First-principles data

Y₂ZrRhPt₂Zn₃ in Amm2; DFT (r2SCAN); Y 4d electron count per atom (filled states): 2.2; band center ε_4d − E_F of occupied Y states: -2.70 eV; Zr 4d electron count per atom (filled states): 3.0; band center ε_4d − E_F of occupied Zr states: -2.79 eV; Rh 4d electron count per atom (filled states): 8.7; band center ε_4d − E_F of occupied Rh states: -2.56 eV
CaLa₂Ni₈Pt in R3̄m; DFT (r2SCAN); Pt 5d electron count per atom (filled states): 8.9; band center ε_5d − E_F of occupied Pt states: -3.92 eV
DyWB4 in Pbam; DFT (r2SCAN); Dy 5d electron count per atom (filled states): 2.1; mean energy of the filled dysprosium 5d states measured from the valence band edge: -3.81 eV; W 5d electron count per atom (filled states): 4.7; mean energy of the filled tungsten 5d states measured from the valence band edge: -3.32 eV; B 2p electron count per atom (filled states): 2.5; mean energy of the filled boron 2p states measured from the valence band edge: -4.46 eV
LaRh₆As₄ in P6̄m2; DFT (r2SCAN); As 4s electron count per atom (filled states): 1.5; band center ε_4s − E_F of occupied As states: -12.44 eV; As 4p electron count per atom (filled states): 3.3; band center ε_4p − E_F of occupied As states: -5.05 eV
Sr₈Sb₅Br in I4̄; r2SCAN+rVV10; Sb 5s electron count per atom (filled states): 1.8; mean energy of the filled antimony 5s states measured from the valence band edge: -8.14 eV; Sb 5p electron count per atom (filled states): 5.0; mean energy of the filled antimony 5p states measured from the valence band edge: -1.26 eV; Br 4p electron count per atom (filled states): 5.7; mean energy of the filled bromine 4p states measured from the valence band edge: -5.05 eV
K₃Sb₂Cl₉ in P3̄m1; r2SCAN+rVV10; K 3p electron count per atom (filled states): 6.0; mean energy of the filled potassium 3p states measured from the valence band edge: -13.88 eV; Sb 5s electron count per atom (filled states): 1.9; mean energy of the filled antimony 5s states measured from the valence band edge: -7.83 eV; Sb 5p electron count per atom (filled states): 2.0; Cl 3p electron count per atom (filled states): 5.5
Tl₂Pu₂Br₇ in Cmmm; r2SCAN+U; Br 4p electron count per atom (filled states): 5.3; band center ε_4p − E_F of occupied Br states: -4.30 eV
HoIrGe₂ in Immm; DFT (r2SCAN); Ho 5d electron count per atom (filled states): 2.1; band center ε_5d − E_F of occupied Ho states: -2.99 eV; Ir 5d electron count per atom (filled states): 8.1; band center ε_5d − E_F of occupied Ir states: -3.22 eV; Ge 4s electron count per atom (filled states): 1.4; band center ε_4s − E_F of occupied Ge states: -9.12 eV
AcGaRuO₆ in P3̄1c; DFT (r2SCAN); Ga 4s electron count per atom (filled states): 0.5; mean energy of the filled gallium 4s states measured from the valence band edge: -5.64 eV; Ga 4p electron count per atom (filled states): 0.7; mean energy of the filled gallium 4p states measured from the valence band edge: -4.05 eV; Ac 6d electron count per atom (filled states): 0.9; mean energy of the filled actinium 6d states measured from the valence band edge: -3.21 eV
Rb₇O₂I₃ in Cmmm; r2SCAN+rVV10; Rb 4p electron count per atom (filled states): 6.0; mean energy of the filled rubidium 4p states measured from the valence band edge: -11.88 eV; O 2p electron count per atom (filled states): 5.4; mean energy of the filled oxygen 2p states measured from the valence band edge: -0.60 eV; I 5p electron count per atom (filled states): 5.7; mean energy of the filled iodine 5p states measured from the valence band edge: -3.81 eV
CuC₄N₁₀H₁₀Cl₂ in P1̄; r2SCAN+rVV10; Cu 3d electron count per atom (filled states): 9.3; mean energy of the filled copper 3d states measured from the valence band edge: -2.20 eV; C 2p electron count per atom (filled states): 2.6; mean energy of the filled carbon 2p states measured from the valence band edge: -5.86 eV; N 2p electron count per atom (filled states): 3.4; mean energy of the filled nitrogen 2p states measured from the valence band edge: -5.38 eV
Ca2Ni2GaC in Immm; DFT (r2SCAN); Ni 3d electron count per atom (filled states): 8.8; band center ε_3d − E_F of occupied Ni states: -2.33 eV; Ga 4s electron count per atom (filled states): 1.5; band center ε_4s − E_F of occupied Ga states: -6.77 eV; Ga 4p electron count per atom (filled states): 2.9; band center ε_4p − E_F of occupied Ga states: -2.46 eV
Zr₃Pd₄As₄ in Pm; DFT (r2SCAN); As 4p electron count per atom (filled states): 3.7; band center ε_4p − E_F of occupied As states: -4.03 eV
La6RuAu2 in P21/c; DFT (r2SCAN); La 5d electron count per atom (filled states): 2.2; band center ε_5d − E_F of occupied La states: -1.50 eV; La 4f electron count per atom (filled states): 0.1; band center ε_4f − E_F of occupied La states: -1.69 eV; Ru 4d electron count per atom (filled states): 7.4; band center ε_4d − E_F of occupied Ru states: -2.46 eV
NbRhGe in F4̄3m; DFT (r2SCAN); Nb 4d electron count per atom (filled states): 4.0; mean energy of the filled niobium 4d states measured from the valence band edge: -2.08 eV; Rh 4d electron count per atom (filled states): 8.2; mean energy of the filled rhodium 4d states measured from the valence band edge: -3.09 eV; Ge 4s electron count per atom (filled states): 1.4; mean energy of the filled germanium 4s states measured from the valence band edge: -8.67 eV
C₁₄H₁₃N₃O₃S in P2₁; r2SCAN+rVV10; C 2p electron count per atom (filled states): 2.8; mean energy of the filled carbon 2p states measured from the valence band edge: -4.54 eV; H 1s electron count per atom (filled states): 0.6; mean energy of the filled hydrogen 1s states measured from the valence band edge: -5.98 eV; O 2p electron count per atom (filled states): 4.8; mean energy of the filled oxygen 2p states measured from the valence band edge: -2.87 eV